DFT-PBEsol predicts that cubic MoCr4Al [F-43m, no. 216] has a volume of the unit cell of 299.5 Å³ and a number of atoms in the cell of 24.
r2SCAN+U+rVV10 gives orthorhombic KMnGeO4 [Pnma, no. 62] a volume of the unit cell (Z = 4) of 345.8 Å³.
DFT (r2SCAN) predicts that Sr6HfO8 [Fm-3m] has a volume of the unit cell (60 atoms) of 1040 Å³.
DFT (r2SCAN) gives monoclinic Mn2SeTe [P2/m, no. 10] a volume of the unit cell of 89.85 Å³ and a number of atoms in the cell of 4.
DFT (r2SCAN) gives trigonal Ca3Ni2Zn2As4 [P-3m1, no. 164] a volume of the unit cell of 218.6 Å³ and a number of atoms in the cell of 11.
SevenNet-l3i5 (machine-learned potential) gives sinoite (Si2N2O) a volume of the unit cell of 243.4 Å³ and a number of formula units Z of 4.
DFT (r2SCAN) predicts that orthorhombic perovskite YScO3 has a volume of the unit cell of 245.0 Å³ and a number of atoms in the cell of 20.
hybrid DFT (HSE06) gives rhombohedral InGaSb2 [R3m, no. 160] a volume of the unit cell (hexagonal axes) of 768.1 Å³ and a number of formula units Z of 6.
hybrid DFT (HSE06) gives K2LiScF6 [P-3m1] a volume of the unit cell of 155.3 Å³, a number of formula units Z of 1 and a volume per atom of 15.53 Å³.
DFT-PBEsol predicts that monoclinic In2ScGa3N6 [Cm, no. 8] has a volume of the unit cell of 314.8 Å³ and a number of atoms in the cell of 24.
DFT (r2SCAN) predicts that B2 RhAl [Pm-3m] has a volume of the unit cell of 26.39 Å³ and a number of atoms in the cell of 2.
DFT (r2SCAN) predicts that LaHgGa [P63mc] has a volume of the unit cell (Z = 2) of 151.7 Å³.
r2SCAN+U+rVV10 gives monoclinic Hg2MnF6 [P2_1/c, no. 14] a volume of the unit cell of 242.8 Å³ and a number of formula units Z of 2.
DFT-PBE predicts that triclinic La4Zr3O12 [P1, no. 1] has a volume of the unit cell of 286.1 Å³ and a number of atoms in the cell of 19.
DFT (r2SCAN) gives BaNd2MgO5 [Immm] a volume of the unit cell of 268.7 Å³, a number of formula units Z of 2 and a volume per atom of 14.93 Å³.
PET-OMAD-S (machine-learned potential) gives MgZnSe2 [P3m1] a volume of the unit cell of 96.98 Å³ and a number of formula units Z of 1.